{"compound": "rhombohedral Sr2MgAg16", "space_group": "R3m", "method": "r²SCAN", "shortest Mg–Ag bond length [angstrom]": 2.73, "shortest Ag–Ag bond length [angstrom]": 2.78, "shortest Sr–Ag bond length [angstrom]": 3.40}
{"compound": "tetragonal CeCoIn5", "space_group": "P4/mmm", "method": "r²SCAN", "Bader volume averaged over Ce sites [Å³]": 21.8, "Bader volume averaged over Co sites [Å³]": 16.2, "Bader volume averaged over In sites [Å³]": 24.6}
{"compound": "CsUNbO6", "space_group": "P21/c", "method": "r2SCAN shifted to the HSE06 gap", "direct optical absorption onset E_onset at 1 μm⁻¹ [eV]": 4.30, "calculated blueshift of the absorption onset from the bandgap [eV]": 0.02, "direct optical absorption onset E_onset at 10 μm⁻¹ [eV]": 4.64, "α at 589 nm (direct transitions only) [per μm]": 0.00, "maximum theoretical PV efficiency for a 0.5-micrometer-thick absorber (direct absorption only) [%]": 0.0}
{"compound": "tetragonal Y4Mg3Au", "space_group": "P4/mmm", "method": "r²SCAN", "bulk modulus B [GPa]": 52}
{"compound": "rhombohedral Ni3Pd2(10-11) surface", "space_group": "R-3m", "system": "Ni termination above Pd, Ni and Pd", "method": "r²SCAN", "perpendicular relaxation of the outermost nickel atoms away from the slab's central plane [angstrom]": -0.48}
{"compound": "rhombohedral B4PAsSb2", "space_group": "R3m", "system": "V_Sb^{×} (site 2 of 2), calculated in a cell of 32 atoms", "method": "r²SCAN", "calculated occupied-unoccupied gap [eV]": 0.048}
{"compound": "NbIrAgAl", "space_group": "F-43m", "method": "r²SCAN", "atomic volume [Å³ per atom]": 15.9}
{"compound": "YAuPb", "space_group": "F-43m", "system": "electrons", "method": "r2SCAN with spin–orbit coupling", "remark": "The undoped crystal's own electrons and holes change the coefficient by 10 μV/K or more up to 10²⁰ per cm³ at 300 K, up to 10²⁰ at 600 K and up to 10²⁰ at 900 K, and the second set's often at heavier doping and lower temperature too. Those values hang on the overlap, and on giving electrons and holes the same relaxation time. r2SCAN can close a real gap. HSE06 gives these bands no gap", "Seebeck coefficient S at T = 900 K and doping concentration 1e+18 cm⁻³ [μV K⁻¹]": -49, "Seebeck coefficient S at T = 900 K and doping concentration 1e+19 cm⁻³ [μV K⁻¹]": -53, "Seebeck coefficient S at T = 900 K and doping concentration 1e+20 cm⁻³ [μV K⁻¹]": -83, "Seebeck coefficient S at T = 900 K and doping concentration 1e+21 cm⁻³ [μV K⁻¹]": -113}
{"compound": "triclinic C14H12O8S4", "space_group": "P-1", "method": "r2SCAN+rVV10", "effective mass mn* for electrons 3° away from [110] [m_e]": 2.0, "effective mass mn* for electrons 13° away from [1−10] [m_e]": 3.6, "electron effective mass in a direction tilted 10 degrees from the perpendicular to the ab plane [m_e]": 18}
{"compound": "trigonal Hf5NbC3", "space_group": "P31m", "method": "PBEsol+DMFT", "maximum PM-phase persistent d-shell moment [Bohr magnetons]": 0.099, "maximum instantaneous local moment of a d shell [Bohr magnetons]": 1.690, "m*/m_band": 1.017}
{"compound": "trigonal Mg4Sb2O9", "space_group": "P-3c1", "method": "r²SCAN", "largest ωLO among the polar modes [1/cm]": 752}
{"compound": "orthorhombic CaTmCuSe3", "space_group": "Cmcm", "method": "r²SCAN", "energy separation ΔE to the next valence band [eV]": 0.00}
{"compound": "hexagonal CaZn2", "space_group": "P63/mmc", "method": "r²SCAN", "superconducting pairing gap [meV]": 0.052, "London magnetic penetration depth [nm]": 50, "SC coherence length (ξ) [nm]": 1800, "electronic specific heat coefficient γ including electron-phonon enhancement [mJ/(K² mol of formula units)]": 4.0, "spin-summed density of states at the Fermi energy [per eV per atom]": 0.40, "plasma energy ħω_p [eV]": 4.7}
{"compound": "monoclinic LiCuO2", "space_group": "C2/c", "method": "r2SCAN+U", "calculated minimum direct band gap [eV]": 0.85}
{"compound": "rhombohedral RbErO2", "space_group": "R-3m", "system": "for T = 600 K", "method": "r²SCAN", "median speed of the phonons responsible for heat conduction along the hardest heat-flow direction [km/s]": 1.6, "median heat-carrier lifetime in the least thermally conductive direction [ps]": 5.4}
{"compound": "rutile SnO2", "system": "Sb_Sn-Ta_Sn pair", "method": "r²SCAN", "association energy (isolated defects minus complex) for (Sb_Sn–Ta_Sn)^{••} formed from Sb_Sn^{•} + Ta_Sn^{•} [eV]": -0.32}
{"compound": "Bi2PdZrO6", "space_group": "C2", "system": "Pd on Bi's site", "method": "r2SCAN with HSE06 band edges", "number of unpaired electrons (q = 0)": 1, "number of unpaired electrons (q = -1)": 0.00, "number of unpaired electrons (q = -2)": 1, "number of unpaired electrons (q = -3)": 0.00}
{"compound": "orthorhombic As3NbO7", "space_group": "C2221", "method": "r²SCAN", "calculated lowest direct band-gap energy E_dir [eV]": 0.605}
{"compound": "orthorhombic BaZnTe2O7", "space_group": "Ama2", "system": "for T = 300 K", "method": "r²SCAN", "median vg of heat-carrying phonons along the κ_max direction [km/s]": 2.1, "median relaxation time τ of the heat carriers in the direction of maximum thermal conductivity [ps]": 7.5}
{"compound": "ZrTe3(001) (P21/m)/TlBr(100) (Pm-3m)", "method": "r2SCAN+rVV10", "shortest nearest-neighbor distance across the interface [angstrom]": 3.65, "interface dipole barrier [eV]": 0.0798}
{"compound": "trigonal BaGaSnH", "space_group": "P3m1", "system": "N_Sn, in equilibrium with the competing phases the host would decompose into", "method": "r2SCAN with HSE06 band edges", "defect formation energy at mid-gap [eV]": 3.20}
{"compound": "cubic ZrCu4Cd", "space_group": "F-43m", "method": "HSE", "lowest q = 0 optical phonon frequency ν_opt (minus sign if imaginary) [1/cm]": 109.2}
{"compound": "hexagonal CsK3ZnBi2", "space_group": "P63/mmc", "method": "r2SCAN+rVV10", "number of electrons in occupied 6s states per Bi atom": 1.8, "VBM-referenced center of mass of the occupied Bi 6s partial DOS [eV]": -9.70, "number of electrons in occupied 6p states per Bi atom": 4.6, "VBM-referenced center of mass of the occupied Bi 6p partial DOS [eV]": -0.79}
{"compound": "hexagonal CaZnOSe", "space_group": "P63mc", "method": "r2SCAN shifted to the HSE06 gap", "direct optical absorption onset E_onset at 1 μm⁻¹ [eV]": 3.28, "calculated blueshift of the absorption onset from the bandgap [eV]": 0.04, "direct optical absorption onset E_onset at 10 μm⁻¹ [eV]": 4.24, "α at 589 nm (direct transitions only) [per μm]": 0.00, "maximum theoretical PV efficiency for a 0.5-micrometer-thick absorber (direct absorption only) [%]": 2.3}
{"compound": "orthorhombic Lu3AlO6", "space_group": "Cmc21", "system": "Lu_i", "method": "r2SCAN with HSE06 band edges", "ε(+3/+1) − Ev [eV]": 3.99, "Ec − ε(+3/+1) [eV]": 1.80, "ε(+1/0) − Ev [eV]": 5.32, "Ec − ε(+1/0) [eV]": 0.47, "ε(0/-2) − Ev [eV]": 5.50, "Ec − ε(0/-2) [eV]": 0.29}
{"compound": "monoclinic C14H14N2O6Sn", "space_group": "C2/c", "method": "r2SCAN+rVV10", "number of electrons in occupied 5p states per Sn atom": 1.4, "VBM-referenced center of mass of the occupied Sn 5p partial DOS [eV]": -4.18, "number of electrons in occupied 2p states per C atom": 2.7, "VBM-referenced center of mass of the occupied C 2p partial DOS [eV]": -4.73, "number of electrons in occupied 2p states per O atom": 4.7, "VBM-referenced center of mass of the occupied O 2p partial DOS [eV]": -3.68}
{"compound": "orthorhombic RbKPtTe2(100) surface", "space_group": "Imm2", "system": "4.0 Å slab", "method": "r²SCAN", "nearest-neighbor distance averaged over all atoms [angstrom]": 2.827, "film thickness t from the outermost nuclear positions [angstrom]": 2.880, "minimum nearest-neighbour distance [angstrom]": 2.492}
{"compound": "triclinic MgGa2Te2Se2", "space_group": "P1", "system": "for T = 600 K", "method": "r2SCAN+rVV10", "lattice thermal conductivity along the a axis within a single 100 nm grain [W m-1 K-1]": 1.4, "single-grain lattice thermal conductivity κl (b axis, 100 nm grain) [W m-1 K-1]": 1.4, "lattice thermal conductivity κL of an individual 100 nm crystallite along the c axis [W m-1 K-1]": 2.0}
{"compound": "orthorhombic Pd3PtGe2", "space_group": "Ibam", "method": "r²SCAN", "E_form [eV/atom]": -0.47}
{"compound": "tetragonal KInTe2", "space_group": "I4/mcm", "method": "r2SCAN+rVV10", "electron effective mass m* [m_e]": 0.30}
{"compound": "tetragonal LiAl3", "space_group": "I4/mmm", "method": "r²SCAN", "G [GPa]": 42, "Young's modulus [GPa]": 104}
{"compound": "monoclinic WAs2", "space_group": "C2/m", "method": "r²SCAN", "calculated E_gap [eV]": 0.00}